K$_{3}$Ce$_{2}$YS$_{6}$ (#12) | r2SCAN+rVV10 | computed E$_{g}$^dir 0.80 eV